Calculated properties

LuCuW2O8 (P2/c)
functional: r2SCAN
unit cell volume: 286.3 Å³
number of atoms in the cell: 24

RuCo2Ni3Cu2 (C2/m)
functional: r2SCAN
unit cell volume (Z = 2): 183.9 Å³

Y3Au4Zn2 (Amm2)
functional: r2SCAN
unit cell volume: 374.6 Å³
number of formula units Z: 2

WRh3 (P63/mmc)
functional: r2SCAN
unit cell volume (Z = 2): 112.3 Å³